Simulation summary

| Crystal | Space group | Theory | Remark | Result |
|---|---|---|---|---|
| PbCa<sub>2</sub>Br<sub>6</sub> | P-31m, #162 | rev-vdW-DF2 | - | cell volume V (Z = 1) 300.1 Å³; volume per atom 33.34 Å³ |
| MnSe<sub>2</sub> | Pa-3, #205 | GGA-PBEsol | not the ground state | volume of the unit cell 194.6 Å³; number of atoms in the cell 12 |
| ZrTe<sub>5</sub> | Cmcm, #63 | rVV10 | - | unit-cell volume (Z = 4) 835.9 Å³; volume per atom 34.83 Å³ |
| InGeO3 | P-31m | r²SCAN | - | cell volume V (Z = 2) 146.9 Å³ |